- orthorhombic ScCmSe₃ (space group Cmcm, #63): r2SCAN energy offset ΔE to the next same-spin valence band 0.21 eV
- orthorhombic Ho₂Cu₂O₅ (space group Pna2₁, #33): HSE06 (remark: 4f moments left out) max abs(m) in Cu atomic spheres 0.71 Bohr magnetons, max abs(m) in O atomic spheres 0.14 Bohr magnetons
- orthorhombic LuMoGe (space group Cmcm, #63): r2SCAN volume per atom 19 Å^3/atom
- skutterudite Rh₂Ge₃S₃: r2SCAN electron effective mass 1.40 mₑ
- W(110) coating on Pb-terminated PbTiO₃(100) (tetragonal perovskite type): r2SCAN+rVV10 metal–substrate distance 2.19 angstrom
- BaSr2BiN (space group P4/mmm): r2SCAN+rVV10 electric field gradient Vzz at Ba -29.9 ×10²¹ V/m², EFG asymmetry (Ba) 0.00, magnitude of e²qQ/h at the Ba site 171 MHz, highest Ba NQR frequency 85.4 MHz, electric field gradient Vzz at Sr -20.1 ×10²¹ V/m², EFG asymmetry (Sr) 0.01
- monoclinic La₆RhSe₅ (space group C2/m, #12): r2SCAN+rVV10 first-neighbor distance r(La–Rh) 2.91 angstrom, first-neighbor distance r(La–Se) 3.04 angstrom
- Sr10MgRu4O20 (space group I4/m): r2SCAN Ru 4d orbital occupancy per atom 5.7, occupied Ru 4d band center relative to the valence band maximum -4.52 eV, O 2p orbital occupancy per atom 5.1, occupied O 2p band center relative to the valence band maximum -3.41 eV